Crystal  Space group  System  Theory  Result
rubidium dihydrogen phosphite (RbH2PO3)  No. 14  Ca substitutional on Rb (CaRb), site 4e at 0.05 0.02 0.23, in equilibrium with the phases into which the crystal would decompose  r2SCAN with HSE06 band edges  defect formation energy at the valence band maximum (q = +1) -2.75 eV; defect formation energy at the valence band maximum (q = 0) 3.58 eV; defect formation energy at the valence band maximum (q = -1) 9.20 eV
rhombohedral alite (C3S)  -  holes  HSE06 with spin–orbit coupling  absolute Seebeck coefficient S(T = 300 K) at doping level N = 1e+18 cm⁻³ 693 μV/K; absolute Seebeck coefficient S(T = 300 K) at doping level N = 1e+19 cm⁻³ 495 μV/K; absolute Seebeck coefficient S(T = 300 K) at doping level N = 1e+20 cm⁻³ 298 μV/K; absolute Seebeck coefficient S(T = 300 K) at doping level N = 1e+21 cm⁻³ 109 μV/K